compound  symmetry  theory  result
Sr2Bi2O7  Imma  DFT (r2SCAN)  average volume of strontium atoms by Bader partitioning 17.1 Å3; average volume of bismuth atoms by Bader partitioning 12.9 Å3; average volume of oxygen atoms by Bader partitioning 15.2 Å3
Cs2TiSe2S  P-1  r²SCAN+rVV10  average volume of cesium atoms by Bader partitioning 40.4 Å3; average volume of titanium atoms by Bader partitioning 10.8 Å3; average volume of selenium atoms by Bader partitioning 45.9 Å3; average volume of sulfur atoms by Bader partitioning 37.2 Å3
BaSnGe  P3m1  DFT (r2SCAN)  average volume of barium atoms by Bader partitioning 29.5 Å3; average volume of tin atoms by Bader partitioning 35.4 Å3; average volume of germanium atoms by Bader partitioning 31.1 Å3
Mg6NiIn3  Pnnm  DFT (r2SCAN)  average volume of magnesium atoms by Bader partitioning 8.5 Å3; average volume of nickel atoms by Bader partitioning 43.5 Å3; average volume of indium atoms by Bader partitioning 40.3 Å3
C8H19N2O2PS2  P-1  r²SCAN+rVV10  average volume of carbon atoms by Bader partitioning 8.7 Å3; average volume of hydrogen atoms by Bader partitioning 6.4 Å3; average volume of phosphorus atoms by Bader partitioning 4.4 Å3; average volume of oxygen atoms by Bader partitioning 13.8 Å3; average volume of nitrogen atoms by Bader partitioning 14.0 Å3; average volume of sulfur atoms by Bader partitioning 33.4 Å3
CaSbSe2F  P4/nmm  r²SCAN+rVV10  average volume of calcium atoms by Bader partitioning 12.8 Å3; average volume of antimony atoms by Bader partitioning 22.7 Å3; average volume of selenium atoms by Bader partitioning 31.8 Å3; average volume of fluorine atoms by Bader partitioning 13.1 Å3
Ba2(PO4)Br  P21/c  DFT (r2SCAN)  average volume of barium atoms by Bader partitioning 26.3 Å3; average volume of phosphorus atoms by Bader partitioning 2.8 Å3; average volume of oxygen atoms by Bader partitioning 16.4 Å3; average volume of bromine atoms by Bader partitioning 46.5 Å3
YFeNi2  P63/mmc  DFT (r2SCAN)  average volume of yttrium atoms by Bader partitioning 15.7 Å3; average volume of iron atoms by Bader partitioning 15.4 Å3; average volume of nickel atoms by Bader partitioning 16.9 Å3
Ca2Rh2As  Fdd2  DFT (r2SCAN)  average volume of calcium atoms by Bader partitioning 14.4 Å3; average volume of rhodium atoms by Bader partitioning 25.9 Å3; average volume of arsenic atoms by Bader partitioning 23.4 Å3
Ag3SBr  Cmcm  DFT (r2SCAN)  average volume of silver atoms by Bader partitioning 20.9 Å3; average volume of sulfur atoms by Bader partitioning 19.7 Å3; average volume of bromine atoms by Bader partitioning 30.1 Å3
Ni7In2GaAs2  C2/m  DFT (r2SCAN)  average volume of nickel atoms by Bader partitioning 12.4 Å3; average volume of indium atoms by Bader partitioning 18.9 Å3; average volume of gallium atoms by Bader partitioning 11.3 Å3; average volume of arsenic atoms by Bader partitioning 19.0 Å3
Hf3Zr2Pt3  P63/mcm  DFT (r2SCAN)  average volume of hafnium atoms by Bader partitioning 16.1 Å3; average volume of zirconium atoms by Bader partitioning 13.5 Å3; average volume of platinum atoms by Bader partitioning 26.8 Å3
SrRhBi2  Immm  r²SCAN+rVV10  average volume of strontium atoms by Bader partitioning 20.2 Å3; average volume of rhodium atoms by Bader partitioning 23.9 Å3; average volume of bismuth atoms by Bader partitioning 32.1 Å3
AsP  C2/m  r²SCAN+rVV10  average volume of arsenic atoms by Bader partitioning 22.0 Å3; average volume of phosphorus atoms by Bader partitioning 21.1 Å3
HfZrNiP  P21/m  DFT (r2SCAN)  average volume of hafnium atoms by Bader partitioning 14.5 Å3; average volume of zirconium atoms by Bader partitioning 14.3 Å3; average volume of nickel atoms by Bader partitioning 17.1 Å3; average volume of phosphorus atoms by Bader partitioning 19.6 Å3
CrIrAl2  Fm-3m  DFT (r2SCAN)  average volume of chromium atoms by Bader partitioning 12.6 Å3; average volume of iridium atoms by Bader partitioning 31.1 Å3; average volume of aluminum atoms by Bader partitioning 5.6 Å3